## Li2SnSiS4 [I-42m]
HSE06+D3 results
unit cell volume (16 atoms): 298.7 Å³